Within r2SCAN meta-GGA, Zr$_3$SiO$_8$ (Pmmm, #47) (at the lattice parameters of Zr$_3$TiO$_8$) is found to have an electron effective mass of 0.99 m₀.
Within LDA (VWN), antifluorite Li$_2$Te (ε = +2.4% along [111], all other strain components zero) is found to have an electron effective mass of 0.36 m₀.
ceria (CeO$_2$) (Fm$\bar{3}$m, #225) was studied in r2SCAN meta-GGA (remark: doubtful), where its electron effective mass equals 3.43 m₀.
AlGa$_3$P$_4$ (P$\bar{4}$3m, #215) was studied in GLLB-SC, where its electron effective mass equals 0.34 m₀.